{"formula": "MnFeNiSi", "sg": "F-43m, No. 216", "xc": "r²SCAN", "magnetization [T]": 1.31, "spin polarization of the density of states at the Fermi level [%]": 100}
{"formula": "Mn2Co2NiIrGa2", "sg": "P-4m2", "xc": "r²SCAN", "magnetization [T]": 1.10, "spin polarization of the density of states at the Fermi level [%]": 42}
{"formula": "AlNb2Te4", "sg": "P2_1/c, No. 14", "xc": "r²SCAN+rVV10", "magnetization [T]": 0.030, "spin polarization of the density of states at the Fermi level [%]": 3}
{"formula": "bilayer Ruddlesden–Popper La3Ni2O7", "sg": "Cmcm, No. 63", "xc": "r²SCAN+U", "magnetization [T]": 0.23, "spin polarization of the density of states at the Fermi level [%]": 100}
{"formula": "YMn3Ge2", "sg": "P63/mmc", "xc": "r²SCAN", "magnetization [T]": 0.32, "spin polarization of the density of states at the Fermi level [%]": -32}
{"formula": "Fe2Co5SiB2", "sg": "P4/mbm, No. 127", "xc": "r²SCAN", "magnetization [T]": 1.31, "spin polarization of the density of states at the Fermi level [%]": 22}
{"formula": "ScMnCoSi2", "sg": "I-4m2", "xc": "r²SCAN", "magnetization [T]": 0.59, "spin polarization of the density of states at the Fermi level [%]": 57}
{"formula": "Y3ZrCo8", "sg": "R3m, No. 160", "xc": "r²SCAN", "magnetization [T]": 0.49, "spin polarization of the density of states at the Fermi level [%]": -58}
{"formula": "Cs2CaPuBr6", "sg": "Fm-3m, No. 225", "xc": "r²SCAN+U", "magnetization [T]": 0.18}
{"formula": "TaFeCo", "sg": "Imma, No. 74", "xc": "r²SCAN", "magnetization [T]": 0.93, "spin polarization of the density of states at the Fermi level [%]": 18}
{"formula": "V4Ru5Zn", "sg": "P4/mmm, No. 123", "xc": "r²SCAN", "magnetization [T]": 0.13, "spin polarization of the density of states at the Fermi level [%]": 58}
{"formula": "LaWFe11", "sg": "Imm2, No. 44", "xc": "r²SCAN", "magnetization [T]": 1.71, "spin polarization of the density of states at the Fermi level [%]": -6}